Calculated properties

Measurements on CdTe (F-43m) find a bulk modulus of 42 GPa (cubic ZnS type, mean cation polyhedral modulus, equals crystal's by symmetry), a shear modulus of 13.9 GPa (polycrystal) and a Young's modulus of 36.5 GPa (polycrystal, 298 K, hot-pressed Irtran). According to HSE, cubic CdTe has a bulk modulus in HSE06 of 39 GPa, a shear modulus in HSE06 of 15 GPa and a Young's modulus in HSE06 of 40 GPa.
At the HSE level, LiNbN2 (space group P6_3/mmc) shows a bulk modulus in HSE06 of 151 GPa, a shear modulus in HSE06 of 62 GPa and a Young's modulus in HSE06 of 164 GPa.
According to HSE, BaAg2S2 (space group P-3m1) has a bulk modulus in HSE06 of 52 GPa, a shear modulus in HSE06 of 23 GPa and a Young's modulus in HSE06 of 61 GPa.
At the HSE level, CuGaGeS4 (space group I-4) shows a bulk modulus in HSE06 of 47 GPa, a shear modulus in HSE06 of 31 GPa and a Young's modulus in HSE06 of 77 GPa.